Computed values

Formula & Space group & Case & Functional & Remark & Result \\
\hline
monoclinic HfZrTiPd4As4 & Pm, no. 6 & - & DFT-r2SCAN & - & rms displacement at 298 K (As, a) 0.078 Å; rms displacement at 298 K (As, b) 0.073 Å; rms displacement at 298 K (As, c) 0.075 Å \\
hexagonal VRh3 & P63/mmc, no. 194 & - & HSEsol & - & density of states within about 0.2 eV of the Fermi level 0.473 states/eV per atom \\
monoclinic C6H4Cl2N2NiO & P2/c, no. 13 & - & r2SCAN+rVV10 & - & electron mass within layers 2.7 m_e; electron density of states mass 2.7 m_e; effective density of conduction states at 300 K 1.1e+20 per cm³; distance to the next conduction band of its spin 0.00 eV; hole mass 1.6 m_e; hole mass within layers 1.1 m_e \\
monoclinic Hf2RhAu6 & C2/m, no. 12 & - & DFT-r2SCAN & - & mean Bader basin volume (Hf) 12.6 Å³; mean Bader basin volume (Rh) 17.0 Å³; mean Bader basin volume (Au) 19.3 Å³ \\
cubic Cs2LiY(BH4)6 & Fm-3, no. 202 & - & DFT-HSE06 & - & electronic permittivity 2.78; refractive index 1.67; birefringence 0.000; reflectance below the gap 0.062; electronic polarisability 30.3 Å³ per formula unit \\
Na2SrV4O12 & P4/nbm & at 300 K & DFT-r2SCAN & - & lattice thermal conductivity 1.7 W/(m K); isotopically pure lattice thermal conductivity 1.7 W/(m K); lattice thermal conductivity in 100 nm grains 1.5 W/(m K); lattice thermal diffusivity 0.79 mm²/s; isochoric heat capacity 2.12 MJ/(m³ K) \\
triclinic NaLaP2Se6 & P-1, no. 2 & - & r2SCAN+rVV10 & - & mean Bader charge (Na) 0.88 e; mean Bader charge (La) 1.87 e; mean Bader charge (P) 0.41 e; mean Bader charge (Se) -0.59 e \\
orthorhombic RbBe2PH2 & Cmcm, no. 63 & - & DFT-r2SCAN & - & highest phonon frequency 1454 cm-1; highest longitudinal phonon frequency at gamma 1449 cm-1; mean phonon frequency 595 cm-1; Debye temperature of the mean phonon frequency 1141 K; widest phonon gap 405 cm-1; zero point energy 110.6 meV/atom \\
tetragonal ZrTe & I41md, no. 109 & - & SOGGA11 & - & lowest optical phonon at the zone centre (negative if imaginary) 100.8 cm⁻¹ \\
cubic Laves phase YCo2 & Fd-3m, no. 227 & - & r2SCAN+DMFT at 600 K with a fixed double counting & - & magnetic ions' share of the states at the poorer edge of the gap by DMFT, taken as 0 if there is no gap or a wide band sets it 0.00 % \\
monoclinic Ba2InF8 & C2/m, no. 12 & - & DFT-r2SCAN & - & distance to the valence top of the other spin 0.01 eV \\
Sr2CaAuN & P4/mmm & - & r2SCAN+rVV10 & - & colour CIELAB (L*) 50; colour CIELAB (a*) 8; colour CIELAB (b*) -12; colour CIELAB (C*) 14 \\
trigonal PtAuSb2 & P-3m1, no. 164 & - & DFT (LDA) & - & density of states within about 0.2 eV of the Fermi level 0.430 states/eV per atom; mean Fermi velocity 6.805 10⁵ m/s; shear modulus (Hill average) 22.70 GPa; Young's modulus (Hill average) 63.97 GPa; elastic constant C11 144.8 GPa; elastic constant C12 109.0 GPa \\
triclinic C12H14I6N2 & P-1, no. 2 & - & r2SCAN+rVV10 & - & electron density of states mass 6.2 m_e; effective density of conduction states at 300 K 3.8e+20 per cm³; distance to the next conduction band 0.37 eV; hole mass 2.8 m_e; hole density of states mass 2.9 m_e; effective density of valence states at 300 K 1.2e+20 per cm³ \\
(312) tetragonal Mn2Be surface & I4/mcm, no. 140 & - & DFT-r2SCAN & - & surface energy 2.24 J/m2 \\
monoclinic Pd4Au2Bi3 & C2/m, no. 12 & - & DFT-r2SCAN & - & formation energy -0.15 eV/atom \\
Ta8Li & I4/mmm & - & PET-OMAD-S (machine-learned potential) & - & shear modulus (Hill average) 41.86 GPa; Young's modulus (Hill average) 115.8 GPa; elastic constant C11 200.3 GPa; elastic constant C12 145.3 GPa; elastic constant C13 147.7 GPa; elastic constant C33 198.2 GPa \\
rhombohedral V2IrC & R-3m, no. 166 & - & DFT-r2SCAN & - & magnetic moment 0.00 μB/atom \\
Sr2ZnSbN & P21/m & - & HSE06 with spin–orbit coupling & - & undoped Seebeck coefficient (best conducting, 600 K) 672 μV/K; undoped Seebeck coefficient (best conducting, 900 K) 477 μV/K; undoped Seebeck coefficient (second, 600 K) -310 μV/K; undoped Seebeck coefficient (second, 900 K) -205 μV/K; undoped Seebeck coefficient (third, 600 K) 46 μV/K; undoped Seebeck coefficient (third, 900 K) -14 μV/K \\
amorphous Zr50Ti33Bi17 oxide & - & - & r2SCAN+rVV10 & a learned potential made the glass; this method failed its lab check; its conductivities tend to be low & Allen-Feldman thermal conductivity (100 K) 0.422 W/(m K); Allen-Feldman thermal conductivity (150 K) 0.613 W/(m K); Allen-Feldman thermal conductivity (200 K) 0.752 W/(m K); Allen-Feldman thermal conductivity (250 K) 0.852 W/(m K); Allen-Feldman thermal conductivity (400 K) 1.01 W/(m K); Allen-Feldman thermal conductivity (500 K) 1.06 W/(m K) \\
tetragonal CsCaICl2 & P4/mmm, no. 123 & - & r2SCAN with spin–orbit coupling & - & valence spin splitting 0.00 meV; valence spin splitting coefficient α 0.00 eV Å; conduction spin splitting 0.00 meV; conduction spin splitting coefficient α 0.00 eV Å \\
monoclinic Pt5As & C2/m, no. 12 & - & DFT-r2SCAN & - & unscreened plasma energy of free electrons 3.40 eV; least unscreened plasma energy over polarisations 3.15 eV; lowest plasmon 23.16 eV; plasmonic quality −ε1/ε2 at 633 nm 0.28; sunlight absorbed by an opaque piece 35 %; daylight through a 10 nm film 20 % \\
monoclinic TaIrSe4 & Cm, no. 8 & - & r2SCAN+rVV10 and r2SCAN & - & elastic constant (C11) 39.4 GPa; elastic constant (C12) 18.6 GPa; elastic constant (C13) 21.8 GPa; elastic constant (C22) 162 GPa; elastic constant (C23) 40.2 GPa; elastic constant (C33) 148 GPa \\
Fe2BP3O12 & P63/m & - & r2SCAN+U & - & rms displacement at 298 K (Fe, c) 0.069 Å; rms displacement at 298 K (Fe, perpendicular to c) 0.079 Å; rms displacement at 298 K (B, c) 0.089 Å; rms displacement at 298 K (B, perpendicular to c) 0.068 Å; rms displacement at 298 K (P, c) 0.077 Å; rms displacement at 298 K (P, perpendicular to c) 0.063 Å \\